hexagonal cobalt(II) sulfide
functional: r2SCAN
NN Co–S separation: 2.36 Å

C13H17N5OS2Zn (P-1)
functional: r2SCAN+rVV10
NN O–H separation: 0.97 Å
NN N–H separation: 1.02 Å
NN C–H separation: 1.08 Å
NN C–N separation: 1.17 Å
NN C–S separation: 1.61 Å
NN Zn–N separation: 1.96 Å